We ran PET-OMAD-S (machine-learned potential) on ZnGa3Si4 in Imm2 and found that its unit cell volume (Z = 2) is 264.2 Å³.
When Zr3TiP2S4 in Pm is calculated with vdW-DF2, the volume of the unit cell is 220.3 Å³ and the number of formula units Z is 1.
When KNaCd2F6 in Pmc21, no. 26 is calculated with r2SCAN, the unit cell volume is 301.2 Å³ and the number of atoms in the cell is 20.
When V5Pd in Cmmm, no. 65 is calculated with HSE06, the unit cell volume (12 atoms) is 159.0 Å³ and the volume per atom is 13.25 Å³.
When Zn2SSe in P3m1 is calculated with PBEsol, the volume of the conventional unit cell (12 atoms) is 249.1 Å³.
We ran PET-OMat-S (machine-learned potential) on monoclinic MnV2O6 and found that its unit cell volume (18 atoms) is 212.9 Å³ and its volume per atom is 11.83 Å³.
We ran PBEsol on TiNiGeSi in Pm, no. 6 and found that its cell volume is 111.6 Å³ and its number of formula units Z is 2.
When Ti2V4O9 in P-3c1 is calculated with PBE+U, the cell volume V is 325.5 Å³ and the number of formula units Z is 2.
We ran PET-MAD-S 1.6 (machine-learned potential) on α-BeSO4 and found that its unit cell volume is 139.8 Å³ and its number of atoms in the cell is 12.
We ran PBEsol on Cu2InGaSe4 in I-4 and found that its unit-cell volume is 366.3 Å³, its number of atoms in the cell is 16 and its volume per atom is 22.90 Å³.
When NbCu2 in P63/mmc, no. 194 is calculated with PBEsol, the conventional cell volume is 159.6 Å³ and the number of atoms in the cell is 12.
We ran r2SCAN on Al3AsSb2 in Cm, no. 8 and found that its unit cell volume is 265.2 Å³, its number of atoms in the cell is 12 and its volume per atom is 22.10 Å³.